First-principles data

CuPt-type In0.5Ga0.5P, Ga-site Cr (CrGa)
functional: r2SCAN with HSE06 band edges
emission width at 300 K (hole capture at charge -1): 0.19 eV

1T-platinum disulphide, Pt-site Mn (MnPt)
functional: r2SCAN+rVV10 with HSE06 band edges
emission width at 300 K (hole capture at charge -1): 0.20 eV

BaO9RbScSi3 [P2_1/c, no. 14], Rb vacancy (VRb)
functional: r2SCAN with HSE06 band edges
remark: further charges may be stable
emission width at 300 K (electron capture at charge 0): 0.80 eV

ZnAs2O4 (zinc metaarsenite) [P2_1/c, no. 14], Zn-site Li (LiZn)
functional: r2SCAN+rVV10 with HSE06 band edges
remark: further charges may be stable
emission width at 300 K (electron capture at charge 0): 0.63 eV

BrGaPo [P2_1/c, no. 14], Ga-site Mg (MgGa)
functional: r2SCAN+rVV10 with HSE06 band edges
remark: further charges may be stable
emission width at 300 K (electron capture at charge 0): 0.41 eV

Bi3InMo2O12 [C2/c, no. 15], antisite Bi on the In sublattice (BiIn)
functional: r2SCAN with HSE06 band edges
remark: further charges may be stable
emission width at 300 K (electron capture at charge +2): 0.65 eV

La2MgNiO6 [R-3, no. 148], O vacancy (VO)
functional: r2SCAN with HSE06 band edges
remark: further charges may be stable
emission width at 300 K (electron capture at charge +2): 0.52 eV

orthorhombic potassium calcium trifluoride [Pnma, no. 62], F-site S (SF), Wyckoff 8d, x = 0.21, y = 0.54, z = 0.71
functional: r2SCAN with HSE06 band edges
remark: further charges may be stable
emission width at 300 K (hole capture at charge -1): 0.68 eV